Computed values

DFT (r2SCAN) predicts that In3Sc7 (Immm, #71) has an elastic constant (C11) of 129 GPa, an elastic constant (C12) of 33.6 GPa, an elastic constant (C13) of 53.1 GPa, an elastic constant (C22) of 136 GPa, an elastic constant (C23) of 21.8 GPa and an elastic constant (C33) of 139 GPa.
r2SCAN+rVV10 predicts that As2S5 (Fdd2) has an elastic constant (C44) of 2.3 GPa, an elastic constant (C55) of 3.5 GPa and an elastic constant (C66) of 16.6 GPa.